First-principles data

DFT-r2SCAN run on Ir4NiPd4 (Imm2) finished: cell volume (Z = 2) = 253.4 Å³
r²SCAN+SOC run on tetragonal CuPdV3 (I4mm) finished: cell volume (10 atoms) = 131.8 Å³, volume per atom = 13.18 Å³
optPBE-vdW run on rhombohedral Br6InNa2Sc (R3) finished: cell volume (hexagonal axes) = 966.8 Å³, number of formula units Z = 3
DFT-PBEsol run on tetragonal HfS4W (P-4m2) finished: cell volume = 108.0 Å³, number of formula units Z = 1